DFT results

Q: What does MACE-MPA-0+D3(BJ) (machine-learned potential) give for CaLa2TiO6 in C2/m?
A: The lowest Γ-point phonon frequency excluding acoustic modes (imaginary reported as negative) is 30.43 1/cm.

Q: What does PET-OMat-S (machine-learned potential) give for MnFe2Ni in I4/mmm ((001)-plane biaxial strain: +2%)?
A: The lowest Γ-point phonon frequency excluding acoustic modes (imaginary reported as negative) is 194.9 1/cm.